At the DFT (r2SCAN) level, SrMg5Si2 (Immm) shows a cell volume V (16 atoms) of 366.4 Å³. According to DFT (r2SCAN), Cs3Al3Si20 (Pm-3n) has a cell volume V (52 atoms) of 1159 Å³ and a volume per atom of 22.29 Å³. At the revPBE level, B2 rhodium aluminide (Pm-3m) shows a cell volume V of 27.40 Å³ and a number of atoms in the cell of 2. According to r2SCAN+rVV10, DyAl3C3 (Pnma) has a cell volume V (28 atoms) of 348.3 Å³. At the HSEsol level, Na4Li7Cu3SnTe9 (C2221) shows a cell volume V (96 atoms) of 2357 Å³. According to DFT (r2SCAN), MgTi5S10 (P-1) has a cell volume V of 311.8 Å³ and a number of formula units Z of 1. At the DFT (r2SCAN) level, thallous oxide (R-3m) shows a cell volume V (hexagonal axes, 18 atoms) of 431.6 Å³. According to rigid-ion Morse (force field), zirconium titanate (P-4m2) has a cell volume V of 67.70 Å³, a number of atoms in the cell of 6 and a volume per atom of 11.28 Å³. According to DFT (r2SCAN), antiperovskite Ca3SnO (Pm-3m) has a cell volume V (Z = 1) of 111.8 Å³. At the rev-vdW-DF2 level, Zr3Se5Te (R3) shows a cell volume V (hexagonal axes, Z = 3) of 705.7 Å³ and a volume per atom of 26.14 Å³. At the hybrid DFT (HSE06) level, Y2CO (R-3m) shows a cell volume V (hexagonal axes, Z = 3) of 182.9 Å³. At the r2SCAN+rVV10 level, Ba6Te2Se3S (C2/m) shows a cell volume V (Z = 2) of 907.9 Å³.